At the r²SCAN with HSE06 band edges level, a F-for-Te substitution (FTe) in HgCu2SiTe2S2 (C2) (in the growth regime where the defect forms most readily) (remark: further charges may be stable) shows a formation energy (charge +1, Fermi level at VBM) of 0.55 eV and a formation energy (charge -1, Fermi level at VBM) of 1.87 eV. At the r²SCAN with HSE06 band edges level, a Ru-for-Ta substitution (RuTa) in B-Ta2O5 (in the growth regime where the defect forms most readily) (remark: further charges may be stable) shows a formation energy (charge +1, Fermi level at VBM) of -0.25 eV, a formation energy (charge 0, Fermi level at VBM) of 1.10 eV, a formation energy (charge -1, Fermi level at VBM) of 3.71 eV, a formation energy (charge -2, Fermi level at VBM) of 6.89 eV and a formation energy (charge -3, Fermi level at VBM) of 10.62 eV. According to r²SCAN with HSE06 band edges, the H interstitial (H_i) in double perovskite ScBa2SbO6 (in the growth regime where the defect forms most readily) (remark: further charges may be stable) has a formation energy (charge +1, Fermi level at VBM) of -1.23 eV and a formation energy (charge -1, Fermi level at VBM) of 7.14 eV. According to r²SCAN+rVV10 with HSE06 band edges, an Ag vacancy (VAg) in CsAgHfTe3 (cesium silver hafnium telluride) (P2_1/m) (in the growth regime where the defect forms most readily) has a formation energy (charge 0, Fermi level at VBM) of 0.52 eV and a formation energy (charge -1, Fermi level at VBM) of 0.55 eV. According to r²SCAN with HSE06 band edges, the H interstitial (H_i) in Y3ONS2 (C2/m) (in the growth regime where the defect forms most readily) has a formation energy (charge +1, Fermi level at VBM) of -1.28 eV and a formation energy (charge -1, Fermi level at VBM) of 3.39 eV. At the r²SCAN with HSE06 band edges level, an O vacancy (VO) in SnTaO3 (tin tantalum oxide) (C2) (growth environment most conducive to this defect, lattice site 4c (0.05, 0.33, 0.33)) shows a formation energy (charge +2, Fermi level at VBM) of 0.18 eV, a formation energy (charge +1, Fermi level at VBM) of 0.24 eV and a formation energy (charge 0, Fermi level at VBM) of 0.30 eV. According to r²SCAN with HSE06 band edges, a La-for-Sr substitution (LaSr) in Sr5Ga6O14 (strontium gallium oxide) (P2_1/c) (4e site at (0.41, 0.75, 0.0), most favorable growth conditions for the defect) has a formation energy (charge +1, Fermi level at VBM) of -3.24 eV, a formation energy (charge 0, Fermi level at VBM) of 1.48 eV and a formation energy (charge -1, Fermi level at VBM) of 6.23 eV. At the r²SCAN with HSE06 band edges level, interstitial H in Sc3Ga5O12 (Ia-3d) (in the growth that favours it most) shows a formation energy (charge +1, Fermi level at VBM) of -1.89 eV and a formation energy (charge -1, Fermi level at VBM) of 6.63 eV. At the r²SCAN with HSE06 band edges level, a Zn-on-Se antisite defect (ZnSe) in ZnBe3Se4 (zinc beryllium selenide) (P-43m) (in the growth regime where the defect forms most readily) shows a formation energy (charge +2, Fermi level at VBM) of 0.17 eV, a formation energy (charge +1, Fermi level at VBM) of 1.53 eV, a formation energy (charge 0, Fermi level at VBM) of 3.61 eV, a formation energy (charge -1, Fermi level at VBM) of 5.98 eV, a formation energy (charge -2, Fermi level at VBM) of 9.45 eV and a formation energy (charge -3, Fermi level at VBM) of 13.97 eV. At the r²SCAN with HSE06 band edges level, a Mg vacancy (VMg) in Mg2SiO4 (P-3m1) (defect at 3f (0.5, 0, 0.5), synthesis conditions under which it forms most readily) shows a formation energy (charge +2, Fermi level at VBM) of 3.94 eV, a formation energy (charge -1, Fermi level at VBM) of 5.32 eV and a formation energy (charge -2, Fermi level at VBM) of 8.17 eV. According to r²SCAN with HSE06 band edges, a Li-for-Ca substitution (LiCa) in orthorhombic Ca2Si (growth environment most conducive to this defect, lattice site 4c (0.15, 0.25, 0.58)) has a formation energy (charge 0, Fermi level at VBM) of 0.67 eV and a formation energy (charge -1, Fermi level at VBM) of 0.68 eV. According to r²SCAN with HSE06 band edges, Se on B's site in Cs3B6H12Se4Br (P63mc) (site 6c at 0.23 0.77 0.37, in equilibrium with the phases into which the crystal would decompose) has a formation energy (charge +1, Fermi level at VBM) of -0.04 eV, a formation energy (charge 0, Fermi level at VBM) of 2.01 eV and a formation energy (charge -1, Fermi level at VBM) of 4.40 eV. At the r²SCAN+rVV10 with HSE06 band edges level, an Al interstitial (Al_i) in GaAlTe3 (gallium aluminum telluride) (Cc) (in the growth regime where the defect forms most readily) (remark: further charges may be stable) shows a formation energy (charge +3, Fermi level at VBM) of 0.34 eV, a formation energy (charge 0, Fermi level at VBM) of 3.20 eV and a formation energy (charge -1, Fermi level at VBM) of 4.11 eV. At the r²SCAN with HSE06 band edges level, a F-for-S substitution (FS) in 10H-ZnS (2b site (1/3, 2/3, 0.18), under the growth conditions most favorable for the defect) (remark: further charges may be stable) shows a formation energy (charge +1, Fermi level at VBM) of -0.72 eV and a formation energy (charge -1, Fermi level at VBM) of 4.46 eV. According to r²SCAN+rVV10 with HSE06 band edges, a Te interstitial (Te_i) in Cd4Te3S (Pmn2_1) (in the growth regime where the defect forms most readily) has a formation energy (charge +2, Fermi level at VBM) of 0.95 eV and a formation energy (charge +1, Fermi level at VBM) of 1.08 eV. According to r²SCAN with HSE06 band edges, a Zn interstitial (Zn_i) in Zn2SnO4 (zinc tin oxide) (P4_122) (in the growth regime where the defect forms most readily) (remark: further charges may be stable) has a formation energy (charge +2, Fermi level at VBM) of -3.26 eV, a formation energy (charge +1, Fermi level at VBM) of -0.11 eV and a formation energy (charge 0, Fermi level at VBM) of 3.12 eV. At the r²SCAN with HSE06 band edges level, a Ho-for-Er substitution (HoEr) in xenotime ErPO4 (in the growth regime where the defect forms most readily) shows a formation energy (charge 0, Fermi level at VBM) of 0.02 eV, a formation energy (charge -1, Fermi level at VBM) of 7.76 eV and a formation energy (charge -2, Fermi level at VBM) of 14.94 eV. According to r²SCAN with HSE06 band edges, a Ga-on-Ag antisite defect (GaAg) in GaAgSiS4 (I-4) (in the growth regime where the defect forms most readily) has a formation energy (charge +2, Fermi level at VBM) of -1.67 eV, a formation energy (charge +1, Fermi level at VBM) of -0.09 eV, a formation energy (charge 0, Fermi level at VBM) of 1.69 eV, a formation energy (charge -1, Fermi level at VBM) of 5.39 eV, a formation energy (charge -2, Fermi level at VBM) of 7.97 eV and a formation energy (charge -3, Fermi level at VBM) of 11.85 eV. At the r²SCAN with HSE06 band edges level, a Bi vacancy (VBi) in Ag25Bi3O18 (silver bismuth oxide) (P-3) (1b lattice site, (x, y, z) = (0, 0, 0.5), host decomposition phases as chemical reservoirs) (remark: further charges may be stable) shows a formation energy (charge +1, Fermi level at VBM) of 2.17 eV, a formation energy (charge -1, Fermi level at VBM) of 3.90 eV and a formation energy (charge -3, Fermi level at VBM) of 6.15 eV. According to r²SCAN+rVV10 with HSE06 band edges, a Cd vacancy (VCd) in Cd2HgTe2Se (Cmc2_1) (in the growth regime where the defect forms most readily) (remark: further charges may be stable) has a formation energy (charge +4, Fermi level at VBM) of 1.84 eV, a formation energy (charge +3, Fermi level at VBM) of 1.52 eV, a formation energy (charge +2, Fermi level at VBM) of 1.24 eV, a formation energy (charge 0, Fermi level at VBM) of 1.44 eV, a formation energy (charge -1, Fermi level at VBM) of 2.10 eV and a formation energy (charge -2, Fermi level at VBM) of 2.36 eV. At the r²SCAN with HSE06 band edges level, an O interstitial (O_i) in La6MoO12 (lanthanum molybdenum oxide) (R-3) (in the growth regime where the defect forms most readily) shows a formation energy (charge +2, Fermi level at VBM) of 0.06 eV, a formation energy (charge +1, Fermi level at VBM) of 1.05 eV, a formation energy (charge 0, Fermi level at VBM) of 2.02 eV, a formation energy (charge -1, Fermi level at VBM) of 4.18 eV and a formation energy (charge -2, Fermi level at VBM) of 5.64 eV. At the r²SCAN+rVV10 with HSE06 band edges level, a Se vacancy (VSe) in InAsSe3 (C2/m) (most favourable growth environment for this defect, position 4i, (x, y, z) = (0.43, 0, 0.81)) shows a formation energy (charge +2, Fermi level at VBM) of 0.24 eV and a formation energy (charge 0, Fermi level at VBM) of 1.41 eV. According to r²SCAN with HSE06 band edges, an Al-on-In antisite defect (AlIn) in InAlN2 (indium aluminum nitride) (Pmc2_1) (in equilibrium with the competing phases the host would decompose into) has a formation energy (charge 0, Fermi level at VBM) of 0.25 eV. At the r²SCAN+rVV10 with HSE06 band edges level, I on Te's site in wurtzite MgTe (P63mc) (in the growth that favours it most) (remark: further charges may be stable) shows a formation energy (charge +1, Fermi level at VBM) of -1.51 eV, a formation energy (charge 0, Fermi level at VBM) of 1.81 eV and a formation energy (charge -1, Fermi level at VBM) of 4.99 eV.